Calculated properties

| formula | symmetry | case | functional | remark | result |
|---|---|---|---|---|---|
| Ba2Sr2Mg3 | R-3m | - | DFT (r2SCAN) | - | formation energy per atom 0.03 eV per atom |
| Sr2AuP | P21/m | T/K = 300 | r2SCAN+rVV10 | - | phononic part of the thermal conductivity for heat flow along the crystallographic a axis 2.0 W m⁻¹ K⁻¹; κ_lat (b axis) 2.0 W m⁻¹ K⁻¹; κL along c 2.0 W m⁻¹ K⁻¹ |
| UOS | P4/nmm | - | DFT (r2SCAN) | - | U-site μ_spin magnitude (incl. SOC) 1.59 Bohr magnetons; total spin moment M_spin with spin–orbit coupling (SOC) 1.88 μB per formula unit |
| V2MnSn3Si3 | C2 | - | DFT (PBEsol) | - | total magnetic moment per atom 0.11 Bohr magnetons per atom |
| Sn4O7 | P21/c | - | hybrid DFT (HSE06) | - | computed minimum direct band gap 1.44 eV |
| Ti8GeSi7 | P-1 | dilute solid solution of arsenic | DFT (r2SCAN) | it replaces Ge; with a chemical potential of 0.0 eV for the replaced atom | heat of solution ΔH_sol from the pure element -0.14 eV |
| LiBaTmTe3 | Cmcm | - | r2SCAN+rVV10 | 4f levels left out | energy above the hull (EAH) 0.0 meV atom⁻¹; mass density 6.15 g/cm^3; formation energy per atom including spin-orbit coupling -1.710 eV per atom |
| Ag5PSe4Cl2 | Amm2 | - | DFT (r2SCAN) | - | electron effective mass along b 0.17 m₀; electron m* (∥ a) 0.25 m₀; electron effective mass along c 0.26 m₀ |
| Ti3Fe2Be | P4/mmm | - | DFT (r2SCAN) | - | total magnetic moment per atom 0.00 Bohr magnetons per atom |
| beta-Si3N4 | - | Mg–Mg defect pair (MgSi–MgSi) | DFT (r2SCAN) | Mg_Si–Mg_Si(-4) may not be converged | trap level Et − Ev (−3/−4) 2.61 eV |
| Ti2MoWAg6Al6 | Fmmm | +1.2% axial strain in the [010] direction | EAM (force field) | - | atomic volume 17.2 Å^3/atom |
| Rb2Se2 | P-62m | Sb on Se's site, site 4h at 1/3 2/3 0.2 | r2SCAN+rVV10 with HSE06 band edges | - | trap level Et − Ev (+1/0) 0.68 eV; trap depth Ec − Et (+1/0) 1.19 eV |
| La3Pd13B2 | P6/mmm | - | DFT (r2SCAN) | - | mean imaginary part of the interband dielectric function from 800 to 2500 nm 40 |
| glassy La0.53Al0.29Sr0.18Ox | - | - | r2SCAN+rVV10 | a learned potential made the glass | harmonic cV at 500 K 0.456 kJ/(kg K); harmonic cV at 600 K 0.469 kJ/(kg K) |
| La4O4Se3 | Amm2 | - | DFT (r2SCAN) | - | Frohlich constant for electrons 1.56; electron polaron binding energy 59 meV; electron polaron effective mass 0.45 m₀; effective longitudinal optical phonon frequency 35 meV |
| Er6MnBi2 | P-62m | - | r2SCAN+rVV10 | - | non-4f contribution to the total magnetic moment 0.97 μB per formula unit; non-4f contribution to the magnetisation 0.046 T; Fermi-level spin polarization in percent (4f moments excluded) -17 |
| Fr2RbAmF6 | R-3m | - | DFT (r2SCAN) | - | atomic volume 24.4 Å^3/atom |
| Lu3U2O10 | C2/m | - | r2SCAN+U | - | μ_U 0.53 Bohr magnetons |
| (11-26) MgZrO3 surface | R3c | - | DFT (r2SCAN) | - | γ_surf 1.78 J/m2 |
| Er5Pd2Cu2 | I4/mmm | - | DFT (r2SCAN) | - | formation energy per atom -0.54 eV per atom |
| Al6IrO12 | R-3 | temperature: 300, mass of: Al, mass: 114.8 | Boltzmann equation in r2SCAN, with Al's mass set to 114.8 | - | mean phonon Γ/ω at 300 K (r2SCAN BTE, atomic mass of one species altered) 2.29 %; share of κ_lat due to interband phonon tunnelling at 300 K (r2SCAN, Boltzmann equation, mass substitution on one element) 8.26 %; r2SCAN BTE 4ph share of heat-carrying phonon scattering at T = 300 K with mass substitution on one element 4.8 %; phonon MFP at 50% κL accumulation at 300 K from the r2SCAN BTE with the atomic mass of one element modified 54.5 nm |
| MoSeS | P-6m2 | T/K = 300 | r2SCAN+rVV10 | - | median speed of heat-carrying phonons along the lowest-κ direction 1.5 km/s; median lifetime of heat-carrying phonons along the direction of lowest thermal conductivity 96 ps |
| Ta4CuGe | I422 | - | PBEsol + spin-orbit coupling | - | rms Fermi velocity 0.36 ×10⁶ m/s; Allen–Dynes logarithmically averaged phonon energy 14 meV; Allen–Dynes root-mean-square phonon frequency ω2 16 meV; electron-phonon coupling constant λ times mean square phonon energy 98 meV²; phonon energy at which the cumulative electron-phonon coupling λ(ω) reaches half its total 13 meV; phonon cutoff energy 36 meV |
| K3OCl | Pnma | - | r2SCAN+rVV10 | - | vibrational free energy F_vib at T = 50 K 25 meV atom⁻¹; vibrational free energy F_vib at T = 100 K 19 meV atom⁻¹; vibrational free energy F_vib at T = 200 K -6 meV atom⁻¹; vibrational free energy F_vib at T = 298 K -42 meV atom⁻¹; vibrational free energy F_vib at T = 600 K -196 meV atom⁻¹; vibrational free energy F_vib at T = 1000 K -459 meV atom⁻¹ |